cubic Cu$_3$S$_4$Ti (#215) by DFT-r2SCAN → ε′(633 nm) 10, imaginary part of the dielectric constant at a wavelength of 633 nm 10
calcium ferrite-type O$_4$Sc$_2$Sr, (001)-oriented surface, O termination above SrO by DFT-r2SCAN → calculated band gap energy at the crystal face 3.59 eV